crystal	symmetry	system	theory	DOS within ~0.2 eV of EF [states/eV per atom]
ordered In₀.₈Ga₀.₂Te₀.₆Se₀.₄(010) slab	R3m	8.4 Å film	r2SCAN meta-GGA	0.252
SrLaPt₂P₂	P-3m1	-	r2SCAN meta-GGA	0.195